1. orthorhombic AlGa2PAs2 in Imm2, No. 44: PBEsol+D3(BJ) conventional cell volume 259.0 Å³, number of formula units Z 2
2. MnFeCoGa in F-43m: DFT (PBEsol) cell volume V 180.1 Å³, number of atoms in the cell 16
3. monoclinic strontium lead plutonium oxide (SrPb2PuO6) in C2/m, No. 12: r2SCAN meta-GGA cell volume (Z = 2) 342.4 Å³
4. hexagonal VNb4CN4 in P-6m2, No. 187: PET-OMat-S (machine-learned potential) volume of the conventional unit cell (10 atoms) 107.7 Å³, volume per atom 10.77 Å³
5. monoclinic tungsten aluminum selenide (WAlSe4) in C2/m, No. 12: r2SCAN meta-GGA unit cell volume 521.9 Å³, number of formula units Z 4
6. tetragonal Mn4V2GeSi in P4/mmm, No. 123: HSE12 unit-cell volume (8 atoms) 89.56 Å³, volume per atom 11.19 Å³
7. Ba4La6Si6O25 in Pm: r2SCAN meta-GGA unit cell volume (Z = 1) 633.4 Å³
8. tetragonal nickel palladium tin telluride (Ni3Pd3SnTe2) in I4mm, No. 107: r2SCAN meta-GGA volume of the conventional unit cell 311.9 Å³, number of atoms in the cell 18, volume per atom 17.33 Å³